Computed values

| Crystal | Symmetry | Case | Method | Calculated electronic band gap of the surface [eV] |
|---|---|---|---|---|
| Ga2TeSe4 | I4/m | (101) surface, ending in Se over Ga | r²SCAN+rVV10 | 1.61 |
| Ag₂VO(P₂O₇) | P2₁/c | (0 1 1) facet, outermost layer a half layer of O, subsurface a half layer of O and Ag₂O | r²SCAN+U | 1.99 |
| (0 0 1)-oriented LuWO₄ surface | P2/c | outermost layer a half layer of O, subsurface a half layer of O and O | r²SCAN+U | 1.11 |
| (0 1 1)-oriented LiSrP₃O₉ surface | P1̄ | outermost layer Li, subsurface a half layer of O, SrO and O | DFT (r2SCAN) | 5.91 |